Task: estimate the r2SCAN meta-GGA result for the (20-21) surface of BiPO4 (P31m) (remark: perhaps lowered by a distortion).
Answer: surface energy 0.20 J/m2

Task: estimate the r2SCAN meta-GGA result for GdBiFe2O6 (01-12) (R3).
Answer: surface energy 0.93 J/m2

Q: What does HSE06 hybrid DFT give for FeIr8 (110) (I4/mmm) (11.4-Å-thick slab) (remark: doubtful: it includes the strain energy of another functional's geometry)?
A: The surface energy is 3.16 J/m2.

Task: estimate the r2SCAN meta-GGA result for CuZn18W17N36 (001) (P3m1).
Answer: surface energy 1.60 J/m2

Task: estimate the r2SCAN meta-GGA result for Mg2Pb3S4Se (11-20) (R-3m) (6.0-Å-thick slab).
Answer: surface energy 0.60 J/m2

Q: What does r2SCAN+rVV10 give for Ho3SnSe2 (010) (Immm)?
A: The surface energy is 0.82 J/m2.

Task: estimate the r2SCAN meta-GGA result for CuMg4O5 (001) (Pnnm).
Answer: surface energy 1.07 J/m2

Q: What does r2SCAN+rVV10 give for Hg2GeSe4 (100) (I-4)?
A: The surface energy is 0.56 J/m2.

Q: What does r2SCAN meta-GGA give for Sm3FeAlS7 (11-21) (P63) (remark: may be polar)?
A: The surface energy is 0.75 J/m2.

Q: What does r2SCAN meta-GGA give for the (0001) surface of MgGeO3 (R3c)?
A: The surface energy is 1.41 J/m2.

Q: What does r2SCAN+rVV10 give for the (10-14) surface of La3Th9Sb13Te3 (R3)?
A: The surface energy is 1.04 J/m2.

Task: estimate the r2SCAN+rVV10 result for RbAuSe (110) (Cmcm) (remark: perhaps lowered by a distortion).
Answer: surface energy 0.27 J/m2

Task: estimate the r2SCAN+rVV10 result for the (21-30) surface of LiI (P63mc).
Answer: surface energy 0.22 J/m2

Task: estimate the r2SCAN meta-GGA result for CaGe(PO4)2 (101) (C2/m) (terminated by 2 O over 2 O and P).
Answer: surface energy 0.75 J/m2

Q: What does r2SCAN+rVV10 give for a (0001) slab of LaO (lanthanum monoxide) (P3m1)?
A: The surface energy is 0.55 J/m2.

Task: estimate the r2SCAN+rVV10 result for Cs2Pb2Te3 (11-1) (C2/c).
Answer: surface energy 0.25 J/m2

Task: estimate the r2SCAN meta-GGA result for NbMnCo2 (102) (P4/mmm).
Answer: surface energy 2.45 J/m2

Q: What does r2SCAN meta-GGA give for FeIr2Be (100) (Fm-3m)?
A: The surface energy is 2.85 J/m2.

Task: estimate the GGA-PBEsol result for Au5AgZn4 (110) (P4/mmm) (8.6-Å-thick slab).
Answer: surface energy 1.04 J/m2

Task: estimate the r2SCAN meta-GGA result for Cu2AlBO4 (121) (I-4).
Answer: surface energy 0.97 J/m2

Task: estimate the r2SCAN meta-GGA result for the (100) surface of MoSi2O7 (C2).
Answer: surface energy 1.12 J/m2

Task: estimate the r2SCAN meta-GGA result for the (112) surface of CuO (P42/mmc) (ending in CuO over CuO).
Answer: surface energy 1.17 J/m2

Task: estimate the r2SCAN meta-GGA result for the (0001) surface of Nb2Au2C (P-3m1).
Answer: surface energy 0.98 J/m2

Q: What does r2SCAN meta-GGA give for Ni4BeSi (20-1) (C2/m) (ISPIN = 1)?
A: The surface energy is 2.15 J/m2.